First-principles data

crystal & space group & case & theory & remark & defect formation energy at mid-gap [eV] \\
\hline
Ag$_2$GaBS$_4$ & I$\bar{4}$, No. 82 & Mg dopant on a Ga site (Mg$_\text{Ga}$), in the growth that favours it most & r2SCAN with HSE06 band edges & - & -0.13 \\
Ge2ON2 & Cmc21 & interstitial N, in equilibrium with the phases into which the crystal would decompose & r2SCAN with HSE06 band edges & further charges may be stable & 3.58 \\